With r²SCAN, we obtain for beryllium-site boron next to a beryllium vacancy in alpha-beryllium oxide a (1+/2+) defect level above the top of the valence band of -0.45 eV, a (0/1+) defect level above the top of the valence band of 0.57 eV, a (1-/0) defect level above the top of the valence band of 1.28 eV and a (3-/1-) defect level above the top of the valence band of 7.53 eV. With HSE06, we obtain for an interstitial silicon atom in ferroelectric orthorhombic hafnium oxide a (2+/4+) defect level above the top of the valence band of 4.04 eV, a (2+/4+) defect level below the bottom of the conduction band of 2.04 eV, a (0/2+) defect level above the top of the valence band of 4.40 eV, a (0/2+) defect level below the bottom of the conduction band of 1.68 eV, a (2-/0) defect level above the top of the valence band of 4.89 eV and a (2-/0) defect level below the bottom of the conduction band of 1.19 eV. With r2SCAN+rVV10 with HSE06 band edges, we obtain for antisite selenium on the tellurium sublattice in Ga2TeSe2 (I41md) (remark: further charges may be stable) a (2-/0) defect level above the top of the valence band of 2.27 eV and a (2-/0) defect level below the bottom of the conduction band of 0.25 eV. Calculations on an interstitial hydrogen atom in CdCuAgSiSe4 (I-4) with r2SCAN with HSE06 band edges yield a (1-/1+) defect level above the top of the valence band of 0.96 eV and a (1-/1+) defect level below the bottom of the conduction band of 0.42 eV. Calculations on a vacancy of Mo next to interstitial H in 2H-MoS2 (P63/mmc) with r²SCAN (remark: v_Mo–H_i(-3) may not be converged) yield a (3-/2-) defect level above the top of the valence band of 1.11 eV. Calculations on sulfur-site nitrogen in Ag3SbSe2S2 (C2) with r2SCAN+rVV10 with HSE06 band edges yield a (1-/1+) defect level above the top of the valence band of 0.41 eV and a (1-/1+) defect level below the bottom of the conduction band of 0.67 eV. Calculations on calcium-site lithium in CaB2C2 (I4/mcm) with r2SCAN with HSE06 band edges yield a (1-/0) defect level above the top of the valence band of 0.02 eV and a (1-/0) defect level below the bottom of the conduction band of 0.97 eV. With r2SCAN with HSE06 band edges, we obtain for a strontium vacancy in Ca5SrS6 (C2/m) a (1-/2+) defect level above the top of the valence band of 0.63 eV, a (1-/2+) defect level below the bottom of the conduction band of 2.79 eV, a (2-/1-) defect level above the top of the valence band of 0.93 eV and a (2-/1-) defect level below the bottom of the conduction band of 2.49 eV. Calculations on scandium-site zirconium in Sc4Ba3O9 (R-3m) (6c (0, 0, 0.16)) with HSE06 yield a (0/1+) defect level above the top of the valence band of 4.41 eV, a (0/1+) defect level below the bottom of the conduction band of 0.55 eV, a (1-/0) defect level above the top of the valence band of 4.69 eV and a (1-/0) defect level below the bottom of the conduction band of 0.26 eV. Calculations on selenium-site chlorine in AsSe2 (C2) (4c (0.17, 0.79, 0.85)) with r2SCAN+rVV10 with HSE06 band edges yield a (0/1+) defect level above the top of the valence band of 0.97 eV, a (0/1+) defect level below the bottom of the conduction band of 0.79 eV, a (1-/0) defect level above the top of the valence band of 1.34 eV and a (1-/0) defect level below the bottom of the conduction band of 0.42 eV. With r2SCAN+rVV10 with HSE06 band edges, we obtain for magnesium-site chromium in ordered Mg0.5Zn0.5Te0.5Se0.5 (R3m) a (0/1+) defect level above the top of the valence band of 0.28 eV, a (0/1+) defect level below the bottom of the conduction band of 2.26 eV, a (1-/0) defect level above the top of the valence band of 1.52 eV and a (1-/0) defect level below the bottom of the conduction band of 1.02 eV. With HSE06, we obtain for oxygen-site nitrogen in anti-CdCl2-type cesium oxide a (0/2+) defect level above the top of the valence band of 1.40 eV and a (0/2+) defect level below the bottom of the conduction band of 0.86 eV.